r2SCAN run on PtPdHgIn [Pmmm, No. 47], at p = 4 GPa finished: density of states within about 0.2 eV of the Fermi level = 0.405 states/eV per atom, mean Fermi velocity = 7.276 10⁵ m/s
r2SCAN run on In3GaSe6 [R3] finished: density of states within about 0.2 eV of the Fermi level = 0.124 states/eV per atom